PBE+D3 predicts that cubic BaO3Sn has a unit cell volume of 74.12 Å³ and a number of formula units Z of 1. MS0 predicts that CsI3In (R-3) has a conventional cell volume (hexagonal axes, Z = 6) of 1376 Å³ and a volume per atom of 45.88 Å³. DFT-r2SCAN gives F8LiNaY2 (Cmcm) a conventional cell volume of 606.7 Å³ and a number of formula units Z of 4. DFT (LDA) gives AuO8P3 (C2/m) a volume of the unit cell of 281.1 Å³ and a number of atoms in the cell of 24. HISS+SOC gives Ti4MoCo (Cmmm) a unit-cell volume of 180.5 Å³ and a number of atoms in the cell of 12. DFT-PBE predicts that As2Mn2P2Sr3 (C2/c) has a unit cell volume (36 atoms) of 909.4 Å³. DFT-PBEsol predicts that AlC2SnY6 (Fm-3m) has a cell volume V of 903.8 Å³, a number of atoms in the cell of 40 and a volume per atom of 22.60 Å³. DFT-r2SCAN predicts that NiSbSi4TeZr2 (Cmmm) has a volume of the conventional unit cell of 652.3 Å³ and a number of formula units Z of 4. DFT-r2SCAN predicts that C3Mo2ScY (Cm) has a unit-cell volume (Z = 2) of 196.1 Å³. DFT-r2SCAN gives Na2Nb4O11 (Cc) a unit-cell volume (Z = 4) of 826.9 Å³ and a volume per atom of 12.16 Å³. DFT-PBEsol predicts that scheelite-type O4VY (I4_1/a) has a conventional cell volume (Z = 4) of 278.0 Å³. DFT-PBEsol gives HfSeSi (P4/nmm) a unit cell volume (6 atoms) of 106.2 Å³. rMS-RPBEl predicts that Hg2O3Zn (Cmc2_1) has a volume of the conventional unit cell of 386.7 Å³ and a number of atoms in the cell of 24. DFT-HSE06 predicts that Mg4SSe2Te (P-4m2) has a unit cell volume of 216.2 Å³ and a number of atoms in the cell of 8. r²SCAN+rVV10 predicts that Li2MgCdBi2 (P-4m2) has a unit cell volume of 156.1 Å³ and a number of formula units Z of 1. DFT (LDA) predicts that body-centered cubic V has a volume of the conventional unit cell (2 atoms) of 25.08 Å³ and a volume per atom of 12.54 Å³. MACE-MPA-0 (machine-learned potential) gives Hf2La4O12Ti (R-3) a unit cell volume (hexagonal axes, Z = 3) of 759.8 Å³ and a volume per atom of 13.33 Å³. DFT-r2SCAN predicts that N6Si2Ti3 (P-3m1) has a volume of the conventional unit cell of 113.5 Å³ and a number of formula units Z of 1. PET-OMat-S (machine-learned potential) predicts that BiCuSe2 (R3m) has a cell volume (hexagonal axes) of 360.2 Å³, a number of formula units Z of 3 and a volume per atom of 30.01 Å³. DFT-r2SCAN gives MnPt3Si4Zr2 (P-4m2) a cell volume (Z = 1) of 158.7 Å³. DFT-PBEsol gives orthorhombic GePd a unit cell volume (8 atoms) of 126.6 Å³ and a volume per atom of 15.82 Å³. r²SCAN+D3(BJ) gives P2S3 (Pmn2_1) a unit-cell volume of 247.0 Å³ and a number of formula units Z of 2. DFT-HSE06 predicts that PSSe2Zn (P-1) has a cell volume V (Z = 2) of 263.2 Å³ and a volume per atom of 26.32 Å³. DFT-r2SCAN predicts that alpha-F4Zr has a unit-cell volume of 484.4 Å³, a number of atoms in the cell of 40 and a volume per atom of 12.11 Å³.